Simulation summary

Experimentally, Al2TiO5 (Cmcm) has a thermal conductivity of 2 W/(m K) (tialite, ceramic, sintered at 1500 C, density only 2.9-3.0 g/cm3). Boltzmann equation in r2SCAN predicts that β-Al2TiO5 has an off-diagonal fraction κ_OD/κ_L at room temperature (BTE, r2SCAN) of 6.70 %, a maximum-to-minimum directional phonon thermal conductivity ratio at room temperature from the r²SCAN functional of 1.15, a lattice thermal conductivity along the least conductive direction at room temperature (r2SCAN) of 11.61 W/m·K, a mean relative phonon linewidth at room temperature (r2SCAN) of 2.4 % and a lattice thermal conductivity (κ_xx + κ_yy + κ_zz)/3 at room temperature (r2SCAN, BTE) of 12.47 W/m·K.
HSE06 + spin-orbit coupling predicts that rutile PtO2 has a thermoelectric power of the undoped crystal at 600 K with density-of-states scattering of -636 uV/K and a thermoelectric power of the undoped crystal at 900 K with density-of-states scattering of -438 uV/K.
r2SCAN+rVV10 with HSE06 band edges gives MgB7(011) deposited on AlWO4(20-1) a VBO (film − the substrate) of 0.888 eV and a CBO (film − the substrate) of 0.711 eV.
LDA gives a (100) surface slab of WCo3 (about 8 Å thick ({0001} on the underlying hexagonal axes)) a calculated electronic band gap of 0.00 eV.
r2SCAN predicts that Ho3Sb5O12 in I-43m has a volume per atom of 15.5 Å^3/atom.
r2SCAN predicts that Sr2N2Br in No. 15 has a N quadrupolar coupling magnitude of 3.45 MHz, a highest zero-field quadrupole resonance frequency of the N nuclei of 2.75 MHz, a Br-site V_zz of 4.31 ×10²¹ V/m², a Br quadrupolar asymmetry parameter η_Q of 0.65, a Br quadrupolar coupling magnitude of 32.2 MHz and a highest zero-field quadrupole resonance frequency of the Br nuclei of 17.2 MHz.
r2SCAN shifted to the HSE06 gap predicts that RbCeON in R3m has a static refractive index n(0) of 2.24, an electronic dielectric constant of 5.01, a refractive index at a wavelength of 589 nm of 2.39, a long-wavelength birefringence of 0.299, a Δn(589 nm) of 0.392 and a V_d of 8.9.
LDA predicts that a neutral silver vacancy (V_Ag) (14-fold site) in CaMg2LaAg4 in No. 166 (32-atom cell) has a density of states within about 0.4 eV of the Fermi energy of 0.573 states/eV per atom.
r2SCAN predicts that Ba2Eu3Si7 in P-62m has a logarithmic derivative of the magnetic moment with respect to volume of 0.04 and a bulk modulus −V(∂P/∂V) of 53.7 GPa.
r2SCAN+rVV10 gives NbAs(001) on top of TmTl(100), fit 3 a shortest film–substrate distance of 3.02 Å and a contact potential of 0.893 eV.
HSE06 gives RbBi3O4I2 in Amm2 a calculated smallest valence-to-conduction band separation at the same k-point of 3.03 eV, a calculated SOC-corrected band gap of 2.01 eV and a calculated smallest direct gap including spin–orbit coupling (SOC) of 2.24 eV.
r2SCAN predicts that Al2OTeCl2 in No. 59 (at 1 GPa) has a density of states within about 0.4 eV of the Fermi energy of 0.124 states/eV per atom.